Computed values

Task: estimate the r²SCAN result for Ca4Pd2Ga3 in C2/m.
Answer: per-atom electron population of the occupied Pd(4d) states 9.4, band center ε_4d − EF of occupied Pd states -3.55 eV, per-atom electron population of the occupied Ga(4s) states 1.5, band center ε_4s − EF of occupied Ga states -6.16 eV, per-atom electron population of the occupied Ga(4p) states 2.7 and band center ε_4p − EF of occupied Ga states -2.23 eV

Task: estimate the r²SCAN result for Li3B5O8(OH)2 in P41212.
Answer: single-crystal elastic constant C11 112 GPa, single-crystal elastic constant C12 48.9 GPa, single-crystal elastic constant C13 55.2 GPa, single-crystal elastic constant C33 160 GPa, single-crystal elastic constant C44 39.0 GPa and single-crystal elastic constant C66 46.0 GPa

Q: What does r²SCAN give for MgV2O6 in C2/m?
A: The O a-axis RMS displacement at 298 K is 0.120 Å, the u_rms(O) along b at 298 K is 0.100 Å and the u_rms,∥c(O, 298 K) is 0.098 Å.

Task: estimate the r²SCAN result for BaCd2P2 in P-3m1 (+3% biaxial strain in the (11-20) plane, other dimensions held).
Answer: energy difference ΔE with respect to the unstrained lattice 17.88 meV per atom and average in-plane normal stress (+ tensile, − compressive) 3.535 GPa

Task: estimate the GGA-PBEsol result for RbCuCl3 in I4/mmm.
Answer: E_form -1.2 eV atom⁻¹

Q: What does HSE give for C2H9N4NaO3S in P-1?
A: The computed direct gap Eg^dir is 4.64 eV and the computed band gap with SOC is 4.61 eV.

Task: estimate the QSGW with the vertex result for CdZnBe2Te4 in I-4.
Answer: quasiparticle band gap from QSGW including vertex corrections 3.34 eV and Eg^dir (QSGW + vertex) 3.42 eV

Q: What does r2SCAN+rVV10 give for C16H15NOS in Cc?
A: The EFG Vzz (O) is -14.9 ×10²¹ V/m², the EFG asymmetry parameter η at the O site is 0.28, the O quadrupolar coupling magnitude is 9.24 MHz, the highest-frequency O NQR line is 2.73 MHz, the EFG Vzz (N) is -8.64 ×10²¹ V/m² and the EFG asymmetry parameter η at the N site is 0.14.

Task: estimate the r²SCAN result for La2Zn4In3Al in P-4m2.
Answer: spectral width of the hyperbolic regime 0.00 eV and mean imaginary part of the interband dielectric function from 800 to 2500 nm 30

Task: estimate the r2SCAN+rVV10 result for the (110) surface plane of michenerite (BiPdTe) (outermost layer a half layer of Te, subsurface BiPd2Te).
Answer: surface energy γ 0.9 J/m2

Task: estimate the r2SCAN+U result for perovskite YFeO3.
Answer: d(log moment)/d(log volume) 0.12 and bulk modulus 193 GPa

Task: estimate the r²SCAN result for KNa4CuO2Se in P4/mmm.
Answer: shortest Cu–O distance 1.78 Å, shortest Na–O distance 2.34 Å, shortest K–O distance 2.58 Å and shortest Na–Se distance 3.20 Å